- Li2ScGaBr6 [R3]: r2SCAN+rVV10 unit cell volume (hexagonal axes, 30 atoms) 793.2 Å³
- SnSi2CGe2 [P3m1]: r²SCAN unit cell volume 234.9 Å³, number of formula units Z 2
- Ca2AuGa2 [C2/m]: r²SCAN unit cell volume (20 atoms) 465.0 Å³
- YRhMoO6 [Pna21]: r²SCAN unit cell volume (36 atoms) 420.5 Å³
- K2Rb2CdP2 [R3m]: SCAN+rVV10 unit cell volume (hexagonal axes, Z = 3) 786.6 Å³
- Ca2Cu5Zn4 [Fmmm]: r²SCAN unit cell volume (Z = 4) 733.0 Å³, volume per atom 16.66 Å³
- TbZrO3Cl [C2/m]: r²SCAN unit cell volume 398.4 Å³, number of formula units Z 4
- SrAl2TiO6 [P4/mmm]: r²SCAN unit cell volume (10 atoms) 98.12 Å³
- CdNi4Mn7F24 [P312]: HSE unit cell volume 450.4 Å³, number of formula units Z 1
- AgAcO2 [R-3m]: r²SCAN unit cell volume (hexagonal axes) 254.6 Å³, number of atoms in the cell 12
- Zn2AlO2N [Cmc21]: r²SCAN unit cell volume 270.5 Å³, number of formula units Z 4
- TiGaAl [I41/amd]: r²SCAN unit cell volume 369.6 Å³, number of atoms in the cell 24
- Ti2Au4Cd3 [P-3m1]: HSEsol unit cell volume (9 atoms) 157.6 Å³
- AcO [R-3m]: r2SCAN+rVV10 unit cell volume (hexagonal axes, Z = 9) 416.2 Å³, volume per atom 23.12 Å³
- MgTm2Fe2 [P4/mbm]: GGA-PBE unit cell volume (Z = 2) 202.7 Å³, volume per atom 20.27 Å³
- Cd2SSe [P4/mmm]: SevenNet-0 (machine-learned potential) unit cell volume 89.49 Å³, number of formula units Z 1